orthorhombic Cu2GeSe3 (space group Imm2, orthorhombic) (-0.5% biaxial strain in the (001) plane) was studied in r2SCAN meta-GGA, where its lowest optical phonon frequency at Γ (imaginary shown as negative) equals 52.81 1/cm.